Simulation summary

orthorhombic CZGS; r2SCAN meta-GGA; lattice contribution to the thermal conductivity at room temperature, maximized over direction (Boltzmann equation, r2SCAN functional) 9.31 W/(m K)
Bi₂SrO₆ in P3̄1m, temperature: 300, grain: 50; r2SCAN meta-GGA; lattice contribution to the thermal conductivity at room temperature, maximized over direction (Boltzmann equation, r2SCAN functional) 6.84 W/(m K); isotope-pure κ_ph at room temperature, averaged over directions (BTE, r2SCAN) 5.77 W/(m K); four-phonon contribution to the total scattering rate of heat-carrying phonons at room temperature (BTE, r2SCAN) 4.7 %; thermal-conductivity-weighted median phonon mean free path at room temperature from r2SCAN BTE calculations 37.8 nm; r2SCAN phonon thermal conductivity in the a direction at room temperature from Boltzmann transport theory 6.84 W/(m K); κ_ph(300 K) parallel to b from the Peierls–Boltzmann equation at the r²SCAN level 6.84 W/(m K)
In₂GeSe in I4̄2d; r2SCAN+rVV10; lattice contribution to the thermal conductivity at room temperature, maximized over direction (Boltzmann equation, r2SCAN functional) 6.53 W/(m K)
SnInSiAs in R3m, temperature: 300; r2SCAN+rVV10; lattice contribution to the thermal conductivity at room temperature, maximized over direction (Boltzmann equation, r2SCAN functional) 29.75 W/(m K); isotope-pure κ_ph at room temperature, averaged over directions (BTE, r2SCAN) 30.57 W/(m K); four-phonon contribution to the total scattering rate of heat-carrying phonons at room temperature (BTE, r2SCAN) 21.0 %; thermal-conductivity-weighted median phonon mean free path at room temperature from r2SCAN BTE calculations 599.5 nm; r2SCAN phonon thermal conductivity in the a direction at room temperature from Boltzmann transport theory 29.75 W/(m K); κ_ph(300 K) parallel to b from the Peierls–Boltzmann equation at the r²SCAN level 29.75 W/(m K)
WAl₂O₆ in P4₂/mnm, temperature: 300; r2SCAN meta-GGA; lattice contribution to the thermal conductivity at room temperature, maximized over direction (Boltzmann equation, r2SCAN functional) 14.58 W/(m K); isotope-pure κ_ph at room temperature, averaged over directions (BTE, r2SCAN) 14.14 W/(m K); four-phonon contribution to the total scattering rate of heat-carrying phonons at room temperature (BTE, r2SCAN) 3.7 %; thermal-conductivity-weighted median phonon mean free path at room temperature from r2SCAN BTE calculations 60.2 nm; r2SCAN phonon thermal conductivity in the a direction at room temperature from Boltzmann transport theory 14.58 W/(m K); κ_ph(300 K) parallel to b from the Peierls–Boltzmann equation at the r²SCAN level 14.58 W/(m K)
ZnSi₂S in R3m, temperature: 300, grain: 20; r2SCAN meta-GGA; lattice contribution to the thermal conductivity at room temperature, maximized over direction (Boltzmann equation, r2SCAN functional) 21.08 W/(m K); isotope-pure κ_ph at room temperature, averaged over directions (BTE, r2SCAN) 20.73 W/(m K); four-phonon contribution to the total scattering rate of heat-carrying phonons at room temperature (BTE, r2SCAN) 8.2 %; thermal-conductivity-weighted median phonon mean free path at room temperature from r2SCAN BTE calculations 91.7 nm; r2SCAN phonon thermal conductivity in the a direction at room temperature from Boltzmann transport theory 21.08 W/(m K); κ_ph(300 K) parallel to b from the Peierls–Boltzmann equation at the r²SCAN level 21.08 W/(m K)
ZnCdMg₂Se₄ in I4̄2m; r2SCAN meta-GGA; lattice contribution to the thermal conductivity at room temperature, maximized over direction (Boltzmann equation, r2SCAN functional) 8.12 W/(m K)
Sn₃RhCo₃Ge₃Te₆ in R3̄; r2SCAN meta-GGA; lattice contribution to the thermal conductivity at room temperature, maximized over direction (Boltzmann equation, r2SCAN functional) 3.39 W/(m K)
Mo₂Cs₃N₅ in R3̄c, temperature: 300; r2SCAN meta-GGA; lattice contribution to the thermal conductivity at room temperature, maximized over direction (Boltzmann equation, r2SCAN functional) 1.23 W/(m K); isotope-pure κ_ph at room temperature, averaged over directions (BTE, r2SCAN) 0.82 W/(m K); four-phonon contribution to the total scattering rate of heat-carrying phonons at room temperature (BTE, r2SCAN) 20.9 %; thermal-conductivity-weighted median phonon mean free path at room temperature from r2SCAN BTE calculations 1.8 nm; r2SCAN phonon thermal conductivity in the a direction at room temperature from Boltzmann transport theory 0.62 W/(m K); κ_ph(300 K) parallel to b from the Peierls–Boltzmann equation at the r²SCAN level 0.62 W/(m K)
CsRbAl6Ge2Sb4 in Pm, temperature: 300; r2SCAN meta-GGA; lattice contribution to the thermal conductivity at room temperature, maximized over direction (Boltzmann equation, r2SCAN functional) 1.13 W/(m K); isotope-pure κ_ph at room temperature, averaged over directions (BTE, r2SCAN) 1.07 W/(m K); four-phonon contribution to the total scattering rate of heat-carrying phonons at room temperature (BTE, r2SCAN) 23.8 %; thermal-conductivity-weighted median phonon mean free path at room temperature from r2SCAN BTE calculations 6.0 nm; r2SCAN phonon thermal conductivity in the a direction at room temperature from Boltzmann transport theory 0.99 W/(m K); κ_ph(300 K) parallel to b from the Peierls–Boltzmann equation at the r²SCAN level 1.13 W/(m K)
Ga₂CuAgO₄ in P6̄m2; r2SCAN meta-GGA; lattice contribution to the thermal conductivity at room temperature, maximized over direction (Boltzmann equation, r2SCAN functional) 27.65 W/(m K)